First-principles data

Mn5GaS8 (F-43m) by HSE06 => calculated band gap in one spin channel 1.34 eV
MnPb2NaCl8 (P2/m) by HSE06 => calculated band gap in one spin channel 4.32 eV
Cr4GaSe8 (F-43m) by HSE06 => calculated band gap in one spin channel 0.89 eV
RhAlPtO6 (P-31c) by HSE06 => calculated band gap in one spin channel 2.89 eV
ZnNa2Cs3F9 (P-3m1) by HSE06 => calculated band gap in one spin channel 8.95 eV
AgMn2I6 (P-31m) by HSE06 => calculated band gap in one spin channel 3.10 eV
Ag3Na4KF12 (Im-3) by HSE06 => calculated band gap in one spin channel 4.06 eV
Cr4AlS8 (F-43m) by HSE06 => calculated band gap in one spin channel 2.36 eV
FeCrSrP2 (I-4m2) by HSE06 => calculated band gap in one spin channel 1.44 eV
Cr3CsTe5 (C2/m) by HSE06 => calculated band gap in one spin channel 1.51 eV
RbRu2O8 (R-3m) by HSE06 => calculated band gap in one spin channel 3.62 eV
K2ScV3F12 (R-3m) by HSE06 => calculated band gap in one spin channel 8.61 eV